Within r2SCAN+D3(BJ), monoclinic C6H8N2O2 (P2_1/c) is found to have a hole effective mass (harmonic mean over directions) of 2.812 m_0.
ScVN2 (I41/amd) (double counting: following, bands: pbesol, kelvin: 300) was studied in PBEsol+DMFT at 300 K, where its percentage of magnetic-ion-derived states at the poorer edge of the DMFT gap Eg, reported as 0 if Eg is zero or set by a wide band equals 0.00 %.
Within r2SCAN+rVV10, monoclinic Cs3Y2ThS6 (C2/m) is found to have a mean Bader charge on cesium atoms of 0.74 e, a mean Bader charge on yttrium atoms of 1.98 e, a mean Bader charge on thorium atoms of 2.29 e and a mean Bader charge on sulfur atoms of -1.41 e.
Within rVV10, orthorhombic CaSn2O3 (Pnma) is found to have a hole effective mass (harmonic mean over directions) of 1.348 m_0, an isotropic shear modulus μ (Hill approximation) of 17.05 GPa, a Young's modulus (Voigt–Reuss–Hill average) of 43.13 GPa and a Poisson's ratio (Hill) of 0.265.
Within r2SCAN, rhombohedral Y15AlZr16O56 (R-3m) is found to have an atomic volume of 13.1 Å3/atom.
Al2MoO6 (P42/mnm) was studied in r2SCAN, where its heat of formation equals -2.73 eV atom⁻¹.
tetragonal ZrTa2N (P4/nmm) was studied in PBEsol + spin-orbit coupling, where its ħω_p equals 4.3 eV, its root mean square electron velocity on the Fermi surface equals 0.41 ×10⁶ m/s, its logarithmic average phonon frequency ω_log equals 16 meV, its Allen–Dynes root-mean-square phonon frequency ω2 equals 23 meV, its Eliashberg function moment 2∫ω α²F(ω) dω equals 260 meV² and its phonon energy at 50% of the integrated e-ph coupling strength λ equals 15 meV.
A (01-12)-oriented surface of rhombohedral Y3MnCo8 (R3m) was studied in r2SCAN, where its surface energy per unit area equals 1.62 J/m².
orthorhombic MoO2Cl2 (molybdenum dioxydichloride) (Pmm2) was studied in r2SCAN+rVV10, where its first-neighbor distance r(Mo–O) equals 1.69 Å and its first-neighbor distance r(Mo–Cl) equals 2.30 Å.
Sr-site Pm (PmSr) in triclinic Sr4Hf3SnO12 (P-1) (2i site, fractional coordinates 0.01, 0.52, 0.25, growth regime where this defect forms most readily) was studied in r2SCAN with HSE06 band edges, where its energy of defect formation with the Fermi level at the gap centre equals 0.04 eV.
Sr3Ga2O6 (P-1) was studied in r2SCAN, where its bulk modulus equals 63 GPa.
orthorhombic V3FeGa2 (Cmmm) was studied in r2SCAN, where its V 3d contribution to N(EF) in states per eV per V atom equals 0.47, its Fe 3d contribution to N(EF) in states per eV per Fe atom equals 0.79, its Ga 4s contribution to N(EF) in states per eV per Ga atom equals 0.009 and its Ga 4p contribution to N(EF) in states per eV per Ga atom equals 0.089.
A (100)-oriented surface of orthorhombic Ba(OH)I (barium hydroxide iodide) (Pnma) (outermost layer I, subsurface O, from the bulk band edges) was studied in r2SCAN+rVV10, where its surface electron affinity equals 2.16 eV.
A (10-11)-oriented surface of hexagonal Pt2GaSi2 (P6_3/mmc) was studied in r2SCAN, where its surface energy per unit area equals 1.32 J/m².
Within r2SCAN, Ca5Cu6O12 (P2/c) is found to have an effective mass of electrons at an angle of 4° to the crystallographic c axis of 0.54 m_0, a CB effective mass me* at 4° from the a* direction of 9.7 m_0 and an electron effective mass along [010] of 31 m_0.
Within r2SCAN, tetragonal Hf3Co2Pd (P4/mmm) is found to have a bulk modulus of 152 GPa.
Within DD-RSH-CAM, As-site Mo (MoAs) in α-aluminium arsenate is found to have a transition level ε(+1/0) measured from the VBM of 5.63 eV, a transition level ε(+1/0) measured down from the CBM of 3.65 eV, a transition level ε(0/-1) measured from the VBM of 8.44 eV and a transition level ε(0/-1) measured down from the CBM of 0.84 eV.
orthorhombic Sc3Mg4Pd4 (Immm) was studied in r2SCAN, where its wavelength at the reflectance minimum equals 410 nm and its reflectivity at the dip equals 38 %.
Within r2SCAN, Ru2IrGa3 (P4/mmm) is found to have a Ru 4d electron count per atom (filled states) of 7.5, a Ru 4d-band center vs. EF (occupied states) of -2.07 eV, an Ir 5d electron count per atom (filled states) of 8.1, an Ir 5d-band center vs. EF (occupied states) of -3.00 eV, a Ga 4s electron count per atom (filled states) of 0.9 and a Ga 4s-band center vs. EF (occupied states) of -7.74 eV.
Within HSE06, KCuSc2S4 (R3m) is found to have an atomic volume of 20.7 Å3/atom.
triclinic YLu3S8 (P1) was studied in PET-OMat-S (machine-learned potential), where its bulk modulus equals 72 GPa.
Within PBEsol, a neutral Cu vacancy (next to 6 Co, 2 Cu and 4 Ni) in Co5Ni3Cu2 (Pm) (40-atom cell, from the pure elements) (remark: doubtful: it relaxed to a cell whose proportions differ from the given one's by over 8%) is found to have a formation energy of 1.46 eV.
Within MACE-MPA-0 (machine-learned potential), NiSiO3 (R-3) (-2.25% uniaxial strain along [0001]) is found to have a lowest optical-branch frequency at the BZ center (negative for an imaginary mode) of 170.7 1/cm.
Within DD-RSH-CAM, K on Zn's site in K4ZnAs2 (R-3m) is found to have a transition level ε(+3/+2) measured from the VBM of 0.16 eV, a transition level ε(+3/+2) measured down from the CBM of 1.91 eV, a transition level ε(+2/+1) measured from the VBM of 1.02 eV, a transition level ε(+2/+1) measured down from the CBM of 1.05 eV, a transition level ε(+1/0) measured from the VBM of 1.74 eV and a transition level ε(+1/0) measured down from the CBM of 0.33 eV.
Within HSEsol, rhombohedral Rh4Ru (R-3m) (constrained to the Rh4Ni lattice) is found to have a N(E) within ~0.2 eV of EF of 0.831 states/eV per atom.
CrCoPt6 (P4mm) (+1% biaxial strain in the (001) plane) was studied in PBEsol+DMFT, where its largest screened d-shell local moment in the paramagnetic phase equals 3.406 μ_B and its largest instantaneous d-shell moment m_inst equals 3.681 μ_B.
monoclinic Y6SnS5 (C2/m) was studied in r2SCAN, where its elastic stiffness C11 equals 153 GPa, its elastic stiffness C12 equals 45.0 GPa, its elastic stiffness C13 equals 63.5 GPa, its elastic stiffness C22 equals 153 GPa, its elastic stiffness C23 equals 62.8 GPa and its elastic stiffness C33 equals 135 GPa.
S-site N (NS) in cubic ZrOS (zirconium oxide sulfide) (P2_13) was studied in r2SCAN with HSE06 band edges, where its free-to-bound emission linewidth at room temperature (electron capture in charge state 0) equals 0.57 eV.
Within r2SCAN+rVV10, tetragonal Sn2BiTe (I4_1/amd) is found to have a real part of the dielectric constant at a wavelength of 633 nm of -29 and an imaginary relative permittivity (2nk) at 633 nm of 31.
Within r2SCAN, Ca2RhAu (P4/mmm) is found to have an imaginary part of the interband dielectric function at 3 eV of 5.3 and an imaginary part of the interband dielectric function at 5 eV of 5.3.
Within r2SCAN, tetragonal La2Ga2Al5 (P4/mmm) is found to have an imaginary part of the interband dielectric function at 3 eV of 17 and an imaginary part of the interband dielectric function at 5 eV of 7.3.
YGe2 (Cmmm) (wavelength: 633, thickness: 10) was studied in PBEsol, where its b* value equals 4, its chroma equals 4, its solar absorptivity of a planar surface equals 36 %, its light transmittance τv of a layer of thickness 10 nm under daylight illumination equals 21 %, its bandwidth of hyperbolic dispersion equals 0.00 eV and its difference in %R between polarizations (λ = 633 nm) equals 8 points.